First-principles data

| Compound | Symmetry | System | Functional | Remark | Result |
|---|---|---|---|---|---|
| pyrochlore lutetium titanate | - | (001) biaxial strain, ε∥ = +1%, ε⊥ = 0 | PBEsol | - | energy relative to the unstrained cell 3.359 meV/atom; mean in-plane stress, positive in tension 4.687 GPa |
| GeSi2 | P3m1 | -2.4% uniaxial strain along [0001] | Tersoff (force field) | - | energy relative to the unstrained cell 6.312 meV/atom; uniaxial stress, positive in tension -4.038 GPa |
| silicon carbide | P4₂/mnm | +0.8% (001) biaxial strain | GFN1-xTB (tight binding) | - | energy relative to the unstrained cell 1.776 meV/atom; mean in-plane stress, positive in tension 2.977 GPa |
| Cd₂Al₂Se₃Te₂ | P-3m1 | -3% (0001) biaxial strain | rev-vdW-DF2 | - | energy relative to the unstrained cell 15.38 meV/atom; mean in-plane stress, positive in tension -3.014 GPa |
| GeSn₆C | P3m1 | +2.4% (0001) biaxial strain | GFN1-xTB (tight binding) | - | energy relative to the unstrained cell 7.998 meV/atom; mean in-plane stress, positive in tension 2.088 GPa |
| BaGeAs2O8 | C2/m | -0.5% biaxial strain in the (001) plane | r²SCAN | - | energy relative to the unstrained cell 0.432 meV/atom; mean in-plane stress, positive in tension -1.002 GPa |
| In₂GaN₃ | P-3m1 | +1% (0001) biaxial strain | PBEsol | - | energy relative to the unstrained cell 2.826 meV/atom; mean in-plane stress, positive in tension 4.078 GPa |
| ε-indium sulfide | - | applied [0001]–[1-100] shear of +4.5% | LDA | - | energy relative to the unstrained cell 2.840 meV/atom; shear stress 0.932 GPa |
| BaCu₂GeSe₄ | I222 | -1.5% (001) biaxial strain | PET-MAD-S 1.6+D3(BJ) (machine-learned potential) | - | energy relative to the unstrained cell 2.699 meV/atom; mean in-plane stress, positive in tension -1.157 GPa |
| K2Na2TiTe4 | C222 | +2% biaxial strain in the (100) plane, other dimensions held | r²SCAN | - | energy relative to the unstrained cell 1.628 meV/atom; mean in-plane stress, positive in tension 0.309 GPa |
| Gd₄PtHg₂Ga | Pmmm | uniaxial strain ∥ [010]: -1.5% | SevenNet-l3i5 (machine-learned potential) | - | energy relative to the unstrained cell 0.583 meV/atom; uniaxial stress, positive in tension -0.498 GPa |
| copper indium diselenide | R-3m | +1.5% (0001) biaxial strain | HISS | - | energy relative to the unstrained cell 3.979 meV/atom; mean in-plane stress, positive in tension 2.048 GPa |
| AlSb | P63/mmc | -2% biaxial strain in the (0001) plane | r²SCAN | doubtful | energy relative to the unstrained cell 4.639 meV/atom |
| RhNiAgIn3 | Amm2 | +2% biaxial strain in the (001) plane, other dimensions held | BEEF-vdW | doubtful | energy relative to the unstrained cell 8.568 meV/atom |
| Mg₂ZnCdTe₄ | Pm | +1.2% (001) biaxial strain | AM05 | - | energy relative to the unstrained cell 1.696 meV/atom; mean in-plane stress, positive in tension 0.671 GPa |
| Te₃As₄ | R-3m | uniaxial strain ∥ [0001]: -1.5% | rev-vdW-DF2 | - | energy relative to the unstrained cell 0.765 meV/atom; uniaxial stress, positive in tension -0.592 GPa |
| 3R-silver aluminate | - | uniaxial strain ∥ [1-100]: -0.8% | PBEsol | - | energy relative to the unstrained cell 0.613 meV/atom; uniaxial stress, positive in tension -2.196 GPa |
| In₄AlAs₄Sb | R3m | applied [1-100]–[11-20] shear of +2.25% | PET-MAD-S 1.6+D3(BJ) (machine-learned potential) | - | energy relative to the unstrained cell 1.131 meV/atom; shear stress 0.593 GPa |
| IGZO | R3m | -1% (0001) biaxial strain | PBEsol | - | energy relative to the unstrained cell 2.447 meV/atom; mean in-plane stress, positive in tension -2.896 GPa |
| Ga2AlSb3 | I-4m2 | +1.2% uniaxial strain along [100] | PET-OMat-S (machine-learned potential) | - | energy relative to the unstrained cell 1.000 meV/atom; uniaxial stress, positive in tension 0.881 GPa |
| iron disilicide | Fm-3m | -1% (111) biaxial strain | MACE-MPA-0 (machine-learned potential) | - | energy relative to the unstrained cell 1.579 meV/atom; mean in-plane stress, positive in tension -1.891 GPa |
| PtAg3 | Pm-3m | +2% biaxial strain in the (111) plane | EAM (force field) | - | energy relative to the unstrained cell 8.356 meV/atom; mean in-plane stress, positive in tension 3.902 GPa |
| Fe2PdNi5 | Pbam | +0.5% biaxial strain in the (001) plane | MACE-MPA-0 (machine-learned potential) | - | energy relative to the unstrained cell 0.458 meV/atom; mean in-plane stress, positive in tension 1.227 GPa |
| lithium oxide | Pnma | +3% (100) biaxial strain | SevenNet-l3i5+D3(BJ) (machine-learned potential) | - | energy relative to the unstrained cell 6.891 meV/atom; mean in-plane stress, positive in tension 4.642 GPa |
| CaBi | P6₃/mmc | -1.6% (0001) biaxial strain | r²SCAN | doubtful | energy relative to the unstrained cell 4.806 meV/atom |
| ordered Ba₀.₅Sr₁.₅Zn | P4mm | uniaxial strain ∥ [001]: +1% | SevenNet-0 (machine-learned potential) | - | energy relative to the unstrained cell 0.305 meV/atom; uniaxial stress, positive in tension 0.233 GPa |
| TiNb₁₅ | Pm-3m | (110) biaxial strain, ε∥ = +2.4%, ε⊥ = 0 | PET-OMAD-S (machine-learned potential) | - | energy relative to the unstrained cell 17.82 meV/atom; mean in-plane stress, positive in tension 6.567 GPa |
| rhombohedral aluminum carbide | - | +2.4% strain along [11-20], no Poisson relaxation | r²SCAN | - | energy relative to the unstrained cell 6.771 meV/atom; uniaxial stress, positive in tension 7.803 GPa |
| Cs₃KAu₂AsP | Pm | +1% (001) biaxial strain | r²SCAN | - | energy relative to the unstrained cell 0.359 meV/atom; mean in-plane stress, positive in tension 0.163 GPa |
| In₂B₂Al₃As₇ | R3m | -3% (0001) biaxial strain | LDA | - | energy relative to the unstrained cell 19.31 meV/atom; mean in-plane stress, positive in tension -4.989 GPa |
| NaLiB₂C₂ | P-6m2 | uniaxial strain ∥ [0001]: +1% | CHGNet 0.3.0 (machine-learned potential) | - | energy relative to the unstrained cell 0.277 meV/atom; uniaxial stress, positive in tension 0.930 GPa |
| Mg₂SnCdSe₄ | C2/m | -0.75% (010) biaxial strain | PBEsol | - | energy relative to the unstrained cell 0.970 meV/atom; mean in-plane stress, positive in tension -0.868 GPa |